- CsRbNaYCl$_{6}$ (space group F-43m, No. 216), -2.4% biaxial (001) strain at constant perpendicular cell length: DFT-LDA (remark: doubtful) hole effective mass m$_{h}$* harmonically averaged over directions 1.535 m₀
- MoNi$_{4}$ (space group R-3m, No. 166): DFT (r2SCAN) E$_{f}$ 0.16 eV per atom
- MnPd$_{4}$ (121) surface (space group I4/m, No. 87), outermost layer MnPd$_{4}$, subsurface MnPd$_{4}$: DFT (r2SCAN) mean of the two principal surface stresses (tension positive) 2.0 N/m
- C4H12Cl4Se2Te (space group P21/c): r²SCAN+rVV10 shifted to the HSE06 gap principal index of refraction at λ = 589 nm with vibration direction 14° from c 2.09, n (λ = 589 nm, E at 39° to a) 2.78, refractive index n$_{b}$ at 589 nm 2.88
- CuAu-ordered GaAlAs$_{2}$, p-type conduction: PBEsol on HSE06 bands+SOC multivalley density of states effective mass (300 K) 0.59 m₀, effective density of states (300 K) 1.1 ×10¹⁹ per cm³, modeled Seebeck coefficient at a carrier concentration of 1 × 10¹⁸ cm⁻³ and 300 K 410 uV/K, modeled maximum power factor at 300 K 21 μW/(cm K²), electronic dielectric constant 9.40, total dielectric constant (electronic + ionic) 11.4
- Y2HfZn6 (space group P6/mmm): DFT (r2SCAN) ⟨q$_{Bader}$⟩(Y) 1.60 e, ⟨q$_{Bader}$⟩(Hf) 1.38 e, ⟨q$_{Bader}$⟩(Zn) -0.76 e
- P63/mmc Sr(10-10) on P63mc GaN(10-10): r²SCAN+rVV10 (remark: this method failed a lab check: work of separation) ideal work of separation (W$_{sep}$) 1.83 J/m²
- MgAu$_{4}$Zn$_{2}$Al (space group R-3m, No. 166), Pb atom occupying an Al lattice site (Pb$_{\mathrm{Al}}$), on 1 of 4 sublattice sites: r²SCAN+rVV10 mean density of states in a window of roughly ±0.4 eV centred on E$_{F}$ 0.250 states/eV per atom
- CaCo$_{2}$C$_{2}$ (space group I4/mmm, No. 139): DFT (r2SCAN) C11 362 GPa, C12 128 GPa, C13 61.1 GPa, C33 214 GPa, C44 34.0 GPa, C66 197 GPa
- Ag$_{2}$HgGeSe$_{2}$Te$_{2}$ (space group Fmm2, No. 42), uniaxially strained by -1.5% along [100]: SG4 calculated energy gap 0.00 eV
- La$_{2}$Y$_{2}$Au$_{3}$ (space group I2$_{1}$3, No. 199): DFT (r2SCAN) ⟨q$_{Bader}$⟩(La) 1.34 e, ⟨q$_{Bader}$⟩(Y) 1.69 e, ⟨q$_{Bader}$⟩(Au) -2.02 e
- Y$_{3}$Zn$_{2}$Al$_{4}$ (space group C2/m, No. 12): DFT (r2SCAN) wavelength at the reflectance minimum 530 nm, minimum reflectance of the dip 42 %
- Ga2BP3 (space group P3m1): DFT (PBEsol) v$_{t}$ (polycrystal) 4.087 km s⁻¹, θ$_{D}$ from elastic constants 522.7 K
- BaLiBi (space group P6$_{3}$/mmc, No. 194), +3.6% shear, axes [0001] and [1-100]: GW (G0W0 from HSE06) calculated E$_{g}$ (direct) 1.349 eV
- sulvanite copper niobium selenide, electron transport: r²SCAN+SOC thermoelectric power at 900 K and a carrier density of 1e+18 cm⁻³ -738 uV/K, thermoelectric power at 900 K and a carrier density of 1e+19 cm⁻³ -541 uV/K, thermoelectric power at 900 K and a carrier density of 1e+20 cm⁻³ -344 uV/K, thermoelectric power at 900 K and a carrier density of 1e+21 cm⁻³ -153 uV/K
- Cs$_{2}$Rb$_{3}$AgCl$_{6}$ (space group C2/m, No. 12): r²SCAN+rVV10 conduction-band density-of-states effective mass 0.48 m₀, electron effective density of states (Nc) at 300 K 8.3e+18 per cm³, CB1–CB2 separation 2.05 eV, valence-band hole effective mass 34 m₀, DOS effective mass m*$_{DOS}$ (holes) 18 m₀, VB effective density of states at 300 K 1.9e+21 per cm³